{"compound": "TiGd15O24", "space_group": "R-3", "method": "r²SCAN", "conventional cell volume (hexagonal axes, Z = 3) [Å³]": 1850, "volume per atom [Å³]": 15.42}